GGA-PBEsol gives NiPdSi2 in Pmc21, No. 26 a unit cell volume (8 atoms) of 105.3 Å³ and a volume per atom of 13.17 Å³. PET-OMat-S+D3(BJ) (machine-learned potential) predicts that W3MoS4Se4 in Cm has a conventional cell volume of 449.8 Å³, a number of formula units Z of 2 and a volume per atom of 18.74 Å³.